| Crystal | Space group | Method | Remark | Result |
|---|---|---|---|---|
| C<sub>26</sub>H<sub>32</sub>Cd<sub>2</sub>N<sub>6</sub>O<sub>12</sub> | P-1 | HSE06 | - | calculated least direct gap 4.68 eV; calculated band gap with spin-orbit coupling 4.63 eV |
| a-Ta<sub>0.7</sub>Hf<sub>0.3</sub>O<sub>2.35</sub> on a GaN substrate | - | r2SCAN with hybrid band edges | a learned potential made the glass | hole barrier 1.173 eV |